Simulation summary

| Compound | Symmetry | System | Theory | Remark | Result | experimental value |
|---|---|---|---|---|---|---|
| BaSc$_2$Sb$_2$O | P4/mmm | - | r²SCAN+rVV10 | - | absorption cross section per unit volume of a small sphere in water from 400 to 700 nm 11 μm²/μm³; absorption cross section per unit volume of a small sphere in water from 700 to 1350 nm 6.0 μm²/μm³ | - |
| V3RhPt4 | Amm2 | at 4 GPa | OFR2 | - | computed electronic band gap 0.0 eV | - |
| CrVO4-type AlPO$_4$ | - | - | G0W0+BSE | - | binding energy of the lowest Q = 0 exciton 0.759 eV; photon energy of the first optically allowed exciton resonance 8.240 eV; refractive index at 589 nm including excitonic effects 1.631 | AlPO4 (berlinite, hexagonal, P3121): refractive index = 1.529 (at 589 nm) |
| SrGaSn | P6$_3$/mmc | - | HSE06 + spin-orbit coupling | - | relaxation-time-normalized electrical conductivity of the undoped crystal at 300 K 80 ×10¹⁸ per Ω m s; relaxation-time-normalized electrical conductivity of the undoped crystal at 600 K 81 ×10¹⁸ per Ω m s; relaxation-time-normalized electrical conductivity of the undoped crystal at 900 K 81 ×10¹⁸ per Ω m s | - |
| NaAg4F5 | I4/m | - | DFT-r2SCAN | - | density-of-states mass of conduction electrons 0.64 mₑ; effective conduction band density of states (300 K) 1.3e+19 cm⁻³; m$_h$ 9.5 mₑ; density-of-states mass m$_d$* for holes 22 mₑ; effective density of states for holes at T = 300 K 2.6e+21 cm⁻³; valence-band separation E$_{v1}$ − E$_{v2}$ 0.00 eV | - |
| Cd3PCl3 | P-3m1 | at 300 K | r²SCAN+rVV10 | - | size of cubic forces relative to harmonic forces in per cent for classical thermal motion 21; four-phonon share of heat-carrying phonon scattering in per cent 30; coherences' conductivity κ$_C$ as a percentage of total lattice thermal conductivity 21 | - |
| LiCo$_2$GaO$_4$ | I-42m | - | DFT-r2SCAN | not the ground state | minimum optical phonon frequency ω$_{min}$ at the Γ point (imaginary modes negative) 163.8 cm-1 | - |
| Mg$_2$ZnAl$_2$ | P4/mbm | - | DFT-r2SCAN | - | ε$_2$ at 0.5 eV excluding the intraband (Drude) term 31; ε$_2$ at 0.75 eV excluding the intraband (Drude) term 28; ε$_2$ at 1 eV excluding the intraband (Drude) term 45; ε$_2$ at 1.25 eV excluding the intraband (Drude) term 71; ε$_2$ at 1.5 eV excluding the intraband (Drude) term 58; ε$_2$ at 2 eV excluding the intraband (Drude) term 34 | - |
| BaAgScSe$_2$S | Cmcm | - | HSE06 + spin-orbit coupling | - | intrinsic carrier concentration n$_i$ at T = 900 K 9.2e+14 cm⁻³ | - |
| MgAuGa | P-62m | - | Meep, on r²SCAN | - | 193 nm extinction ratio as a wire-grid polarizer 7.9 dB; TM transmittance of the wire-grid polarizer at 193 nm 23 % | - |
| HoCrO4 | I41/amd | - | r²SCAN+U | - | E$_f$ -2.8 eV atom⁻¹ | - |
| CsAgHfBr$_6$ | P-31c | - | r²SCAN+rVV10 | - | V/N 38 Å³ per atom | - |
| Bi$_2$Sn$_2$Te$_5$ | P-3m1 | - | HSE06 + spin-orbit coupling | - | intrinsic Seebeck coefficient at 300 K 130 μV K⁻¹; intrinsic Seebeck coefficient at 600 K 108 μV K⁻¹; intrinsic Seebeck coefficient at 900 K 91 μV K⁻¹ | - |
| TmOI | P4/nmm | at a temperature of 600 K | r²SCAN+rVV10 | - | median speed of heat-carrying phonons along the highest-κ direction 2.0 km/s; median heat-carrier lifetime in the most thermally conductive direction 2.5 ps | - |
| W$_2$S$_3$Te | - | sheet | LDA (VWN) | - | computed electronic band gap 1.5 eV | - |
| PdBr$_2$ | C2/c | - | r²SCAN + spin-orbit coupling | The undoped crystal's own electrons and holes change the coefficient by 10 μV/K or more up to 10¹⁸ per cm³ at 600 K and up to 10¹⁹ at 900 K, and the second set's often at heavier doping and lower temperature too. Those values, of which some even have their sign reversed, hang on the gap, and on giving electrons and holes the same relaxation time. r2SCAN usually makes a gap too narrow. HSE06 gives these bands a gap of 1.84 eV | relaxation-time-normalized electrical conductivity of the undoped crystal at 600 K 0.0056 ×10¹⁸ per Ω m s; relaxation-time-normalized electrical conductivity of the undoped crystal at 900 K 0.13 ×10¹⁸ per Ω m s | - |
| NiPtS4 | C2/m | - | r²SCAN+rVV10 | - | compression modulus 48 GPa | - |
| α-quartz SiO$_2$ | P3$_2$21 | holes | r²SCAN + spin-orbit coupling | - | peak τ-scaled power factor σS²/τ at 300 K 27 ×10¹⁰ W/(m K² s); peak τ-scaled power factor σS²/τ at 600 K 31 ×10¹⁰ W/(m K² s); peak τ-scaled power factor σS²/τ at 900 K 32 ×10¹⁰ W/(m K² s) | - |
| Rb3U3GeSe8 | R-3m | - | r²SCAN+rVV10 | - | zz component of the Rb electric-field-gradient tensor in its principal axis system -4.81 ×10²¹ V/m²; EFG asymmetry parameter η at the Rb site 0.56; modulus of the rubidium nuclear quadrupole coupling e²Qq/h 15.5 MHz; maximum rubidium nuclear quadrupole resonance (NQR) frequency 8.16 MHz; zz component of the Ge electric-field-gradient tensor in its principal axis system -2.27 ×10²¹ V/m²; EFG asymmetry parameter η at the Ge site 0.00 | - |
| La$_3$Mg$_2$Ag | Cmmm | - | DFT-r2SCAN | - | unscreened plasma frequency 2.78 eV; rms Fermi velocity ⟨v_F²⟩^(1/2) 3.52 ×10⁵ m/s; ρ$_0$ × λ 25.3 ×10⁻¹⁶ Ω m²; minimum plasma frequency 2.62 eV; ħω_p (max) 2.97 eV; resistivity scaling figure of merit ρλ for the best axis 23.3 ×10⁻¹⁶ Ω m² | - |
| BaAg2O2 | I41/amd | interstitial Ba | r²SCAN with HSE06 band edges | further charges may be stable | zero-phonon line (ZPL) for hole capture at q = +1 2.48 eV; relaxation energy for hole capture in charge state +1 0.22 eV; photoluminescence peak energy for radiative recombination of a valence-band hole with the defect in charge state +1 2.26 eV; PL band width W(300 K) for hole capture by the +1 state 0.25 eV | - |
| Zr$_6$IrSe$_2$ | P-62m | - | DFT (LDA) | doubtful: the k-mesh, or the interpolation on it, may be too coarse | N(E) within ~0.2 eV of E$_F$ 0.603 states/eV per atom | - |
| distorted infinite-layer CaFeO$_2$ | - | - | the RPA on formation and cohesion (on r²SCAN's orbitals) | from ferromagnetic bcc Fe and O2 molecules | ACFDT-RPA formation energy -2.28 eV atom⁻¹ | - |
| Ta$_3$Pd$_2$ | I4/mmm | cell parameters taken from V$_3$Pd$_2$ | revTPSS | - | N(E) within ~0.2 eV of E$_F$ 0.592 states/eV per atom | - |